Within r2SCAN, Y2Cu2P3 (space group C2/m, monoclinic) is found to have a resistivity times mean free path along worst axis of 357 ×10⁻¹⁶ Ω m².

K2Li2ZrSe4 (space group C2/m, monoclinic) was studied in HSE06, where its theoretical band gap equals 1.67 eV.

Mg2SnO4 (space group Pbam) (at 300 K) was studied in r2SCAN, where its cubic forces at classical thermal displacements percent of harmonic equals 15, its four phonon percent of heat carrying phonons scattering equals 7 and its tunnelling percent of conductivity equals 4.

Pu2O2(CN2) (space group P-3m1, trigonal) was studied in r2SCAN, where its field gradient Vzz (C) equals -3.93 ×10²¹ V/m², its field gradient's asymmetry (C) equals 0.03, its field gradient Vzz (O) equals -0.66 ×10²¹ V/m², its field gradient's asymmetry (O) equals 0.32, its quadrupole coupling size (O) equals 0.406 MHz and its highest NQR line (O) equals 0.120 MHz.

Na2PtH6 (space group Fm-3m) was studied in r2SCAN, where its electron Frohlich coupling equals 2.35, its electron polaron binding equals 86 meV, its electron polaron mass equals 0.67 m_e, its hole Frohlich coupling equals 4.14, its hole polaron binding equals 156 meV and its mean longitudinal polar phonon equals 36 meV.

CaIr2GaGe (space group P4/nmm, tetragonal) was studied in r2SCAN, where its electrons per atom (filled shells, Ge 4s) equals 1.4, its band centre from the Fermi level (filled shells, Ge 4s) equals -9.77 eV, its electrons per atom (filled shells, Ge 4p) equals 3.0 and its band centre from the Fermi level (filled shells, Ge 4p) equals -4.23 eV.

CsLi(NH2)2 (space group P6222) was studied in r2SCAN, where its bulk modulus equals 20 GPa.

defect chalcopyrite CdAl2Te4 was studied in r2SCAN+rVV10, where its energy of formation equals -0.55 eV per atom.

BaFe2(PO4)2 (space group P1, triclinic) was studied in r2SCAN+U, where its gap slope with pressure equals -11.1 meV/GPa, its theoretical gap slope with log volume equals 0.73 eV, its theoretical least direct gap slope with log volume equals 0.73 eV, its log moment slope with log volume equals 0.01 and its hydrostatic bulk modulus equals 65.8 GPa.

Sc2B3N5 (space group P21) was studied in r2SCAN, where its density equals 3.26 g/cm³, its energy above competing phases equals 137 meV/atom and its cohesive energy equals 6.62 eV/atom.

K3CdF6 (space group P21/c, monoclinic) was studied in r2SCAN, where its theoretical band gap equals 0.00 eV.

single-layer PdSe2 on a NbS2 electrode was studied in r2SCAN+rVV10, where its unrelaxed work of separation equals 0.332 J/m², its spacing equals 2.972 Å, its work function of the contact equals 6.286 eV and its change of vacuum level on adding the sheet equals -0.746 eV.